Calculated properties

crystal & symmetry & case & theory & remark & result \\
\hline
monoclinic Hf(AsO4)F & C2/m & p-type conduction & r2SCAN + spin-orbit coupling & The holes are so heavy that they may hop rather than move in bands, which the calculation assumes & Seebeck coefficient at 300 K and a carrier concentration of 1e+18 cm⁻³ 794 uV/K; Seebeck coefficient at 300 K and a carrier concentration of 1e+19 cm⁻³ 595 uV/K; Seebeck coefficient at 300 K and a carrier concentration of 1e+20 cm⁻³ 397 uV/K; Seebeck coefficient at 300 K and a carrier concentration of 1e+21 cm⁻³ 197 uV/K \\
orthorhombic LaCuSi2 & Cmcm & - & r2SCAN & - & EFG V_zz (La) -0.73 ×10²¹ V/m²; electric field gradient asymmetry η at the lanthanum nucleus 0.87; size of the La NMR quadrupolar coupling C_Q 3.63 MHz; highest La NQR frequency 0.715 MHz; EFG V_zz (Cu) -1.30 ×10²¹ V/m²; electric field gradient asymmetry η at the copper nucleus 0.07 \\